DFT results

QSGW with the vertex predicts that InSbSe (Pm, monoclinic) has a QP energy gap at the vertex-corrected QSGW level of 1.67 eV and a lowest direct QP bandgap (QSGW incl. vertex correction) of 1.97 eV.

QSGW with the vertex gives LaZn2PN4 (I-42m, tetragonal) a QP energy gap at the vertex-corrected QSGW level of 3.83 eV and a lowest direct QP bandgap (QSGW incl. vertex correction) of 4.41 eV.

QSGW with the vertex gives Cu2ZnIn2S5 (Cm, monoclinic) a QP energy gap at the vertex-corrected QSGW level of 1.38 eV and a lowest direct QP bandgap (QSGW incl. vertex correction) of 1.38 eV.